ZnTiO3 (space group P21/c) / r2SCANh, of the electrons alone, at long wavelengths / index of refraction 2.258 / birefringence Δn 0.155